Calculated properties

compound	space group	functional	result
SbOF	R-3m	r2SCAN meta-GGA	unit cell volume (hexagonal axes, Z = 6) 279.7 Å³; volume per atom 15.54 Å³
Ga₃Te₂Se₂	#12	r2SCAN meta-GGA	cell volume (14 atoms) 339.1 Å³
LaPdRh₃Hg intermetallic	#160	GGA-PBEsol	conventional cell volume (hexagonal axes) 316.8 Å³; number of formula units Z 3
K2Mg3Ga3	R3m	GGA-PBEsol	cell volume V (hexagonal axes, 24 atoms) 550.5 Å³; volume per atom 22.94 Å³
orthorhombic WB	-	r2SCAN+rVV10	cell volume V (Z = 4) 82.35 Å³
Ge₂ZrTiO₈	#3	GGA-PBE	conventional cell volume 144.3 Å³; number of formula units Z 1
CuHg2PCl2	I-42d	HSE06 hybrid DFT	cell volume V (24 atoms) 643.0 Å³; volume per atom 26.79 Å³
MgAlGe (magnesium aluminum germanide)	#129	r2SCAN+rVV10	cell volume (6 atoms) 110.8 Å³
Sc₂AlGa₂N₅ (scandium aluminum gallium nitride)	#160	GGA-PBEsol	cell volume (hexagonal axes) 297.6 Å³; number of atoms in the cell 30
ZnHgSe2	P21/m	r2SCAN+rVV10	conventional cell volume 206.4 Å³; number of formula units Z 2; volume per atom 25.80 Å³
Ti₃NbAl₂ intermetallic	#164	GGA-PBEsol	unit cell volume 97.14 Å³; number of atoms in the cell 6
FrAg₄Br₅ (francium silver bromide)	#71	PET-MAD-S 1.6 (machine-learned potential)	volume of the unit cell 590.9 Å³; number of formula units Z 2
ScNiAs (scandium nickel arsenide)	#189	r2SCAN meta-GGA	volume of the conventional unit cell (9 atoms) 136.4 Å³
Mn₂SbBr	#156	optB88-vdW	unit cell volume (Z = 1) 97.55 Å³
Na₃AlF₆ (sodium aluminum fluoride)	#139	MACE-MPA-0 (machine-learned potential)	volume of the unit cell (Z = 2) 298.1 Å³
MgIrIn2	Fm-3m	r2SCAN meta-GGA	conventional cell volume (Z = 4) 289.9 Å³
Be₂SiO₄	#58	r2SCAN meta-GGA	conventional cell volume (Z = 2) 101.9 Å³
trigonal Te	P3221	AM05	cell volume V 97.01 Å³; number of atoms in the cell 3; volume per atom 32.34 Å³
Si₃GeO₈	#5	GGA-PBEsol	conventional cell volume 354.7 Å³; number of formula units Z 2; volume per atom 14.78 Å³
KAmPo₂	#166	r2SCAN+rVV10	unit cell volume (hexagonal axes) 468.7 Å³; number of formula units Z 3
BeCu₂SnS₄ (beryllium copper tin sulfide)	#121	HSE06 hybrid DFT	volume of the conventional unit cell 296.0 Å³; number of formula units Z 2; volume per atom 18.50 Å³
Mn4RhS8	C2/m	r2SCAN meta-GGA	unit-cell volume (26 atoms) 456.0 Å³
Ba3Al2MoO9	P-3m1	GGA-PBEsol	unit cell volume (15 atoms) 182.2 Å³
CsNa₂As (cesium sodium arsenide)	#160	GGA-PBEsol	unit-cell volume (hexagonal axes) 434.5 Å³; number of formula units Z 3; volume per atom 36.21 Å³